Simulation summary

Crystal; Symmetry; Theory; Result
V2Ni9Sb; P4/mmm; r2SCAN with spin–orbit coupling; "orbital moments (spins along c, V) -0.008 μB; orbital moments (spins along a, V) -0.006 μB"
Zr6CrRu5; Immm; r2SCAN with spin–orbit coupling; "orbital moments (spins along c, Cr) -0.027 μB; orbital moments (spins along b, Cr) -0.028 μB"
NiAs-type VP; P63/mmc; r2SCAN with spin–orbit coupling; "orbital moments (spins along [120], V) -0.010 μB; orbital moments (spins along c, V) -0.017 μB"
FeGa4Al; I4/mcm; r2SCAN with spin–orbit coupling; orbital moments (spins along c, Fe) 0.058 μB
VCr4Ir5; P4/mmm; r2SCAN with spin–orbit coupling; orbital moments (spins along a, V) -0.007 μB
YMnCuGe2; I-4m2; r2SCAN with spin–orbit coupling; "orbital moments (spins along c, Cu) 0.005 μB; orbital moments (spins along a, Cu) 0.003 μB"
VCrIrPt; Pmmm; r2SCAN with spin–orbit coupling; "orbital moments (spins along b, V) -0.007 μB; orbital moments (spins along b, Cr) 0.048 μB; orbital moments (spins along b, Pt) -0.005 μB; orbital moments (spins along c, V) -0.019 μB; orbital moments (spins along c, Cr) 0.035 μB"
half-Heusler VCoSb; -; r2SCAN with spin–orbit coupling; "orbital moments (spins along a, V) -0.020 μB; orbital moments (spins along a, Co) 0.036 μB"